Simulation summary

* PdGeS [#198], temperature: 600, bands: hse06, carriers: holes, doping: 19: r²SCAN's bands fitted to HSE06's (with spin-orbit coupling) energy gap Eg of the band structure used, at the HSE06+SOC level 0.54 eV
* GaMg2AgSe4 [#31], temperature: 900, bands: hse06, carriers: holes, doping: 19: r²SCAN's bands fitted to HSE06's (with spin-orbit coupling) energy gap Eg of the band structure used, at the HSE06+SOC level 2.52 eV
* chalcopyrite SnMgAs2 [#122]: r²SCAN's bands fitted to HSE06's (with spin-orbit coupling) energy gap Eg of the band structure used, at the HSE06+SOC level 1.25 eV
* Mg3BiSb5 [I212121], temperature: 900, bands: hse06, carriers: electrons, doping: 19: r²SCAN's bands fitted to HSE06's (with spin-orbit coupling) energy gap Eg of the band structure used, at the HSE06+SOC level 1.09 eV
* MgGeP2 [I-42d], temperature: 300, bands: hse06, carriers: holes, doping: 19: r²SCAN's bands fitted to HSE06's (with spin-orbit coupling) energy gap Eg of the band structure used, at the HSE06+SOC level 2.11 eV
* 1T-zirconium diselenide, temperature: 900, bands: hse06, carriers: electrons, doping: 19: r²SCAN's bands fitted to HSE06's (with spin-orbit coupling) energy gap Eg of the band structure used, at the HSE06+SOC level 0.66 eV
* moissanite-6H (silicon carbide): r²SCAN's bands fitted to HSE06's (with spin-orbit coupling) energy gap Eg of the band structure used, at the HSE06+SOC level 2.91 eV
* ZrMgN2 [#141]: r²SCAN's bands fitted to HSE06's (with spin-orbit coupling) energy gap Eg of the band structure used, at the HSE06+SOC level 1.58 eV
* ZnSr3ON2 [#123]: r²SCAN's bands fitted to HSE06's (with spin-orbit coupling) energy gap Eg of the band structure used, at the HSE06+SOC level 1.82 eV
* In2Te2S [#9], temperature: 600, bands: hse06, carriers: holes, doping: 19: r²SCAN's bands fitted to HSE06's (with spin-orbit coupling) energy gap Eg of the band structure used, at the HSE06+SOC level 1.79 eV
* indium monosulfide [#58], temperature: 600, bands: hse06, carriers: electrons, doping: 19: r²SCAN's bands fitted to HSE06's (with spin-orbit coupling) energy gap Eg of the band structure used, at the HSE06+SOC level 2.20 eV
* HgP2 [#194], temperature: 600, bands: hse06, carriers: holes, doping: 21: r²SCAN's bands fitted to HSE06's (with spin-orbit coupling) energy gap Eg of the band structure used, at the HSE06+SOC level 0.35 eV
* Cu2Sr4O7 [#14]: r²SCAN's bands fitted to HSE06's (with spin-orbit coupling) energy gap Eg of the band structure used, at the HSE06+SOC level 2.21 eV